compound	space group	theory	interband part of Im ε(ω) at a photon energy of 0.5 eV	interband part of Im ε(ω) at a photon energy of 0.75 eV	interband part of Im ε(ω) at a photon energy of 1 eV	interband part of Im ε(ω) at a photon energy of 1.25 eV	interband part of Im ε(ω) at a photon energy of 1.5 eV	interband part of Im ε(ω) at a photon energy of 2 eV
IrMg3Y4	P4/mmm	DFT (r2SCAN)	70	31	24	19	18	14
NiZrHf2	P4/mmm	DFT (r2SCAN)	88	74	50	40	34	21